{"compound": "I5 Li1 Na4", "space_group": "No. 71", "method": "r²SCAN+rVV10", "cell volume (20 atoms) [Å³]": 630.8}